DFT results

compound; functional; thermal pressure at 300 K (a) [MPa/K]; thermal pressure at 300 K (b) [MPa/K]; thermal pressure at 300 K (c) [MPa/K]
FeB-type LaSi; r2SCAN meta-GGA; 2.0; 2.2; 1.9